Computed values

- SiGe (C2/m): MACE-MPA-0 (machine-learned potential) unit-cell volume (24 atoms) 521.7 Å³
- barium platinum germanide (BaPtGe3) (I4mm, #107): HISS+SOC unit-cell volume 211.8 Å³, number of formula units Z 2, volume per atom 21.18 Å³
- sodium lithium chloride (NaLiCl2) (Amm2, #38): PET-OMAD-S (machine-learned potential) unit-cell volume 162.8 Å³, number of formula units Z 2
- intermetallic TiCo7 (Fm-3m, #225): BLYP (remark: doubtful) unit-cell volume 377.8 Å³, number of formula units Z 4, volume per atom 11.80 Å³
- Lu1 Na1 O8 Se2 (C2/m, #12): DFT-HSE06 unit-cell volume (24 atoms) 376.6 Å³
- Os (P63/mmc, #194): LAK unit-cell volume (2 atoms) 28.55 Å³
- intermetallic RhNi2Al3 (P4/mmm, #123): r2SCAN-L unit-cell volume (6 atoms) 74.10 Å³
- tungsten molybdenum sulfide (WMoS4) (C2/m, #12): SevenNet-l3i5+D3(BJ) (machine-learned potential) unit-cell volume 418.3 Å³, number of formula units Z 4, volume per atom 17.43 Å³
- indium gallium aluminum oxide (InGaAl2O6) (R3, #146): WC unit-cell volume (hexagonal axes) 299.1 Å³, number of formula units Z 3
- indium gallium aluminum arsenide (InGa2AlAs4) (I-4, #82): DFT-PBEsol unit-cell volume (16 atoms) 384.4 Å³
- Ag7 Bi8 Br48 Cs16 In1 (R-3, #148): HSEsol unit-cell volume (hexagonal axes) 8518 Å³, number of formula units Z 3
- Cs2Sn2Cl5Br (Cmmm): DFT-PBEsol unit-cell volume 685.4 Å³, number of formula units Z 2
- anatase-type SnO2: TM unit-cell volume (Z = 4) 166.6 Å³
- wurtzite ZnSe (P63mc, #186): DFT-r2SCAN unit-cell volume 91.08 Å³, number of atoms in the cell 4
- tantalum niobium nitride (Ta5Nb3N12) (Pm, #6): DFT-PBEsol unit-cell volume (20 atoms) 197.2 Å³
- tetragonal PbTiO3 (P4mm): DFT-r2SCAN unit-cell volume 65.17 Å³, number of formula units Z 1